Computed values

In2Al3As2Sb3 [R3m]
functional: PBEsol
volume of the unit cell (hexagonal axes): 862.4 Å³
number of formula units Z: 3

TiTaSi4 [Amm2]
functional: SevenNet-l3i5 (machine-learned potential)
cell volume V: 177.8 Å³
number of atoms in the cell: 12

CdIn3AsSe4 [P1]
functional: r2SCAN+rVV10
cell volume: 256.9 Å³
number of formula units Z: 1
volume per atom: 28.55 Å³

SrGaAlS4 [P4/nbm]
functional: MS-PBEl
unit-cell volume (14 atoms): 343.8 Å³
volume per atom: 24.56 Å³

Pd6Te5Se [P-62m]
functional: r2SCAN
conventional cell volume: 254.4 Å³
number of formula units Z: 1

ZrNi2Sb2 [I4/mmm]
functional: PBEsol
cell volume: 178.0 Å³
number of atoms in the cell: 10

Ge7Sn [P3m1]
functional: PBE
volume of the unit cell (8 atoms): 203.9 Å³

YLiO2 [P63/mmc]
functional: HSE06
unit cell volume (Z = 2): 119.3 Å³
volume per atom: 14.92 Å³

NbReO6 [I4mm]
functional: vdW-DF-cx
volume of the conventional unit cell (Z = 2): 228.0 Å³

Ba3Zn2As4 [C2/m]
functional: PBE
unit-cell volume: 513.7 Å³
number of formula units Z: 2

pyrochlore gadolinium ruthenate
functional: r2SCAN
unit-cell volume (Z = 8): 1072 Å³

NaCl-type magnesium telluride
functional: TPSS
unit cell volume: 212.2 Å³
number of atoms in the cell: 8

1T-iridium ditelluride
functional: r2SCAN+rVV10
conventional cell volume: 73.20 Å³
number of formula units Z: 1

LaZnPO [P4/nmm]
functional: r2SCAN+rVV10
unit-cell volume (8 atoms): 143.0 Å³

double perovskite Ba2CdWO6
functional: PBEsol
unit cell volume: 575.3 Å³
number of formula units Z: 4

Cu8Cd15In8BPS31 [P1]
functional: r2SCANh
cell volume V (64 atoms): 1450 Å³
volume per atom: 22.65 Å³

lonsdaleite-type tin
functional: r2SCAN
unit cell volume (4 atoms): 140.6 Å³

Cd4HgS5 [Imm2]
functional: HSE06
unit-cell volume (20 atoms): 513.0 Å³

CaZrTi2O7 [P-1]
functional: r2SCAN
cell volume V: 507.3 Å³
number of formula units Z: 4
volume per atom: 11.53 Å³

Ba2Si5N8 [Pmn21]
functional: r2SCAN+rVV10
volume of the conventional unit cell (30 atoms): 375.9 Å³

BaCrS2 [P4/nmm]
functional: PBE
unit-cell volume: 195.2 Å³
number of atoms in the cell: 8
volume per atom: 24.40 Å³

Ca2Gd [P-3m1]
functional: PBE
unit cell volume (Z = 2): 228.9 Å³

Hf3PtS4Te4 [P2/m]
functional: r2SCAN+rVV10
unit cell volume (12 atoms): 319.7 Å³

FePdSi2 [P21]
functional: PET-OMat-S (machine-learned potential)
unit cell volume (8 atoms): 99.84 Å³

Ni5Ga3Sn2 [Cmcm]
functional: r2SCAN
conventional cell volume (40 atoms): 564.0 Å³
volume per atom: 14.10 Å³

NaPb2AcSe4 [I4/mmm]
functional: r2SCAN+rVV10
volume of the conventional unit cell (Z = 2): 469.0 Å³
volume per atom: 29.31 Å³

BaAuSn [P63/mmc]
functional: LDA
conventional cell volume: 178.5 Å³
number of formula units Z: 2

Cu2Sn3Pb [Pn-3m]
functional: HSE06
unit-cell volume: 278.4 Å³
number of atoms in the cell: 12
volume per atom: 23.20 Å³

Nb12WAl3 [Pmmm]
functional: r2SCAN
volume of the unit cell (16 atoms): 279.7 Å³

Fe3Al (triiron aluminide) [Fm-3m]
functional: rev-vdW-DF2
unit cell volume (Z = 4): 185.3 Å³

GeTi3O8 [C2/m]
functional: MACE-MPA-0 (machine-learned potential)
unit cell volume (24 atoms): 250.6 Å³

BaSrMgMoO6 [F-43m]
functional: r2SCANh
volume of the conventional unit cell (Z = 4): 508.5 Å³